DFT results

Br3FeH4N (space group P1, no. 1) was studied in r²SCAN+U+rVV10, where its magnetic moment equals 0.00 μB per formula unit.

Te3TlZr (space group Pmmn, no. 59) was studied in r²SCAN+rVV10, where its magnetic moment equals 0.00 μB per formula unit.

Within DFT-r2SCAN, Cs6RhPd23Te12 (space group Immm) (remark: the magnetic order is undecided) is found to have a magnetic moment of 1.94 μB per formula unit.

FeHf2Rh (space group P4/mmm, no. 123) was studied in DFT-r2SCAN, where its magnetic moment equals 0.82 μB per formula unit.

OS (space group P1, no. 1) was studied in r²SCAN+rVV10, where its magnetic moment equals 0.00 μB per formula unit.

Within DFT-r2SCAN, Dy2InTl5 (space group I4/mmm, no. 139) (remark: 4f moments left out) is found to have a magnetic moment of 0.00 μB per formula unit.

Within r²SCAN+U, CoCuF6 (space group Imma, no. 74) is found to have a magnetic moment of 0.00 μB per formula unit.

Within DFT-r2SCAN, MnO3Zn (space group R3c, no. 161) is found to have a magnetic moment of 0.00 μB per formula unit.

Within r²SCAN+rVV10, ClKO2Te2Th2 (space group P4/nmm, no. 129) is found to have a magnetic moment of 0.00 μB per formula unit.

Within PBE+U, Ge2FeVO6 (space group C2/c) is found to have a magnetic moment of 0.00 μB per formula unit.

Within DFT (LDA), Fe2CoPt (space group Pmmm) (remark: another spin order may be lower) is found to have a magnetic moment of 6.86 μB per formula unit.

Within r²SCAN+rVV10, Pt2Se8SnV (space group C2/m, no. 12) (remark: another spin order may be lower) is found to have a magnetic moment of 1.54 μB per formula unit.

Within DFT-r2SCAN, CoIr4Zn (space group P4/mmm) (remark: another spin order may be lower) is found to have a magnetic moment of 1.80 μB per formula unit.

Be2CoIr (space group Fm-3m, no. 225) was studied in DFT-r2SCAN (remark: the magnetic order is undecided), where its magnetic moment equals 0.00 μB per formula unit.

Within DFT-r2SCAN, F6GdK3 (space group P2_1/c, no. 14) is found to have a magnetic moment of 7.0 μB per formula unit.

Al2Te2S (space group P-3m1) was studied in r²SCAN+rVV10, where its magnetic moment equals 0.00 μB per formula unit.

Within r²SCAN+rVV10, Sc2Se6SiSn (space group C2/c, no. 15) is found to have a magnetic moment of 0.00 μB per formula unit.

Within r²SCAN+rVV10, HgAu2SnTeS3 (space group Cm) is found to have a magnetic moment of 0.00 μB per formula unit.

Within DFT-r2SCAN, BiLi3O6Zn2 (space group C2/m, no. 12) is found to have a magnetic moment of 0.00 μB per formula unit.

MnCoRuSn (space group Pmmm) was studied in DFT-HSE06 (remark: another spin order may be lower), where its magnetic moment equals 5.28 μB per formula unit.

Within r²SCAN+rVV10, CrKTe2 (space group R-3m, no. 166) (remark: the magnetic order is undecided) is found to have a magnetic moment of 3.0 μB per formula unit.

Within DFT-r2SCAN, Ir2O9Sr3 (space group R-3c, no. 167) is found to have a magnetic moment of 0.00 μB per formula unit.

zinc-blende InSb was studied in DFT-r2SCAN, where its magnetic moment equals 0.00 μB per formula unit.

Ag3Al4Co4CuNi4 (space group Immm, no. 71) was studied in HSE03 (remark: doubtful: it relaxed to a cell whose proportions differ from the given one's by over 8%; another spin order may be lower), where its magnetic moment equals 7.13 μB per formula unit.

Within DFT-r2SCAN, Al2CuNaTe4 (space group I-4, no. 82) is found to have a magnetic moment of 0.00 μB per formula unit.

CrFeO12V4 (space group C2, no. 5) was studied in r²SCAN+U, where its magnetic moment equals 0.00 μB per formula unit.

CoHfSn (space group P-62m, no. 189) was studied in DFT-r2SCAN, where its magnetic moment equals 0.00 μB per formula unit.

Within DFT-r2SCAN, IrSnU (space group P-62m, no. 189) (remark: other calculations of this phase find no net moment) is found to have a magnetic moment of 2.18 μB per formula unit.

KO2Sc (space group Pna2_1, no. 33) was studied in DFT-r2SCAN, where its magnetic moment equals 0.00 μB per formula unit.

Within DFT-r2SCAN, Co6GeSc12 (space group Im-3, no. 204) is found to have a magnetic moment of 0.48 μB per formula unit.

CuK3Mg2O8Si2 (space group Pca2_1, no. 29) was studied in r²SCAN+rVV10, where its magnetic moment equals 0.00 μB per formula unit.

Within DFT-PBE, MgRhRuSc (space group F-43m, no. 216) is found to have a magnetic moment of 0.00 μB per formula unit.